Computed values

According to r2SCAN meta-GGA, ZnLiHB2O5 (P1) has a conventional cell volume (10 atoms) of 98.00 Å³.

At the r2SCAN meta-GGA level, ScFe3Bi4O12 (C2) shows a conventional cell volume (Z = 2) of 507.2 Å³.

According to SOGGA11, RhCo3Y2 (R-3m) (remark: not the ground state; doubtful) has a unit cell volume (hexagonal axes) of 300.1 Å³, a number of atoms in the cell of 18 and a volume per atom of 16.67 Å³.

According to r²SCAN+U, MnPdPt2O6 (R3) has a unit cell volume (hexagonal axes) of 349.8 Å³, a number of formula units Z of 3 and a volume per atom of 11.66 Å³.

At the GGA-PBE level, HfGeSiSe6 (P2) shows a cell volume V of 344.8 Å³ and a number of formula units Z of 1.

At the optB88-vdW level, RbNaCa2P2 (P4mm) shows a conventional cell volume of 181.6 Å³ and a number of atoms in the cell of 6.

At the r2SCAN meta-GGA level, In2AuNi (P-3m1) shows a cell volume (4 atoms) of 78.64 Å³.

According to DFT-LDA, Ag has a cell volume (4 atoms) of 64.22 Å³.

At the r²SCAN+rVV10 level, CaAuCsTe2 (Cmme) shows a unit cell volume (Z = 4) of 768.5 Å³.

According to SevenNet-0 (machine-learned potential), ordered AlP0.5Sb0.5 (Ama2) has a unit-cell volume (32 atoms) of 792.8 Å³.

According to EAM (force field), Ni2Co2FeAl3 (I4mm) has a unit cell volume of 203.0 Å³, a number of formula units Z of 2 and a volume per atom of 12.69 Å³.

At the PET-OMat-S (machine-learned potential) level, Zr4CN3 (Pm-3m) shows a volume of the conventional unit cell (8 atoms) of 98.85 Å³.

At the BEEF-vdW level, ZnZrHf (P6_3/mmc) shows a cell volume of 119.7 Å³, a number of formula units Z of 2 and a volume per atom of 19.94 Å³.

According to r²SCAN+rVV10, PrK2CsSb2O6 (P-3m1) has a unit cell volume of 256.4 Å³ and a number of atoms in the cell of 12.

According to GGA-PBEsol, YCaSe2 (R-3m) has a unit cell volume (hexagonal axes) of 286.8 Å³ and a number of formula units Z of 3.

At the r2SCAN meta-GGA level, Ga6Cr2Zr3 (Pmmn) shows a conventional cell volume of 376.6 Å³ and a number of formula units Z of 2.

According to PET-OMat-S+D3(BJ) (machine-learned potential), SiSe2 (P3121) has a unit cell volume (9 atoms) of 220.7 Å³.

According to r²SCAN+rVV10, BeZn2S3 (Cc) has a cell volume (Z = 4) of 420.5 Å³.

According to r2SCAN meta-GGA, ordered LiBaP0.5Sb0.5 (P-6m2) has a cell volume V (6 atoms) of 172.9 Å³ and a volume per atom of 28.82 Å³.

According to r²SCAN+rVV10, Sn3TeSe5 (R3) (remark: doubtful: it relaxed to a cell whose proportions differ from the given one's by over 8%) has a conventional cell volume (hexagonal axes) of 741.5 Å³ and a number of atoms in the cell of 27.

At the GGA-PBEsol level, TiSiC2 (R3m) shows a unit cell volume (hexagonal axes) of 139.6 Å³ and a number of atoms in the cell of 12.

According to GGA-PBEsol, PbSi4C5 (P3m1) has a cell volume V of 117.0 Å³ and a number of atoms in the cell of 10.

At the GGA-PBEsol level, Ni3ScMg2 (P4/mmm) shows a cell volume V (6 atoms) of 85.36 Å³ and a volume per atom of 14.23 Å³.

At the r2SCAN meta-GGA level, Co2MnLa2 (Immm) shows a unit-cell volume (10 atoms) of 206.6 Å³.